First-principles data

Compound & Space group & Method & Result \\
\hline
Ga$_2$Ni$_6$Er$_3$ & Im$\bar{3}$m & r2SCAN & electron-phonon interaction constant λ$_{el}$-ph 0.44; proportion of the total e-ph coupling strength λ carried by the three lowest-lying branches 4 %; superconducting T$_c$ without 4f moments 0.54 K; T$_c$ (anisotropic gap, no 4f moments) 0.80 K; critical temperature T$_c$ from McMillan's formula with 4f magnetism ignored 0.60 K; Allen-Dynes superconducting critical temperature in the absence of 4f moments 0.61 K \\
TaCr2 & Fd-3m & PBEsol with spin–orbit coupling & electron-phonon interaction constant λ$_{el}$-ph 0.78; proportion of the total e-ph coupling strength λ carried by the three lowest-lying branches 18 %; critical temperature for superconductivity 8.4 K; superconducting critical temperature T$_c$ (anisotropic calculation) 9.1 K; superconducting transition temperature from the McMillan formula 8.9 K; Allen–Dynes T$_c$ 9.3 K \\